{"compound": "orthorhombic Ba-Ti-Ga compound BaTi₃Ga₅", "space_group": "Pmma, orthorhombic", "method": "r²SCAN", "unit-cell volume (Z = 8) [Å³]": 1432, "volume per atom [Å³]": 19.89}
{"compound": "cubic iridium triarsenide", "space_group": "Im3̄, cubic", "method": "GGA-PBE", "volume of the conventional unit cell [Å³]": 632.6, "number of formula units Z": 8}
{"compound": "trigonal Sn₂CGe", "space_group": "P3m1, trigonal", "method": "r2SCAN+SOC", "unit-cell volume (12 atoms) [Å³]": 263.6}
{"compound": "defect chalcopyrite zinc aluminum telluride", "method": "GGA-PBEsol", "conventional cell volume [Å³]": 419.4, "number of formula units Z": 2}
{"compound": "rhombohedral Pt-Ni compound PtNi", "space_group": "R3̄m, rhombohedral", "method": "MEAM (force field)", "cell volume V (hexagonal axes, Z = 3) [Å³]": 79.17}
{"compound": "RbRaF6", "space_group": "Pm-3", "method": "r²SCAN", "conventional cell volume [Å³]": 139.8, "number of atoms in the cell": 8, "volume per atom [Å³]": 17.47}
{"compound": "rhombohedral In₂Al₂NSb₃", "space_group": "R3m, rhombohedral", "method": "PET-OMAD-S (machine-learned potential)", "unit cell volume (hexagonal axes, 24 atoms) [Å³]": 631.9}
{"compound": "trigonal Hg₃Cd₄Te₆I₂", "space_group": "P3m1, trigonal", "method": "r2SCAN+rVV10", "cell volume V (15 atoms) [Å³]": 532.2, "volume per atom [Å³]": 35.48}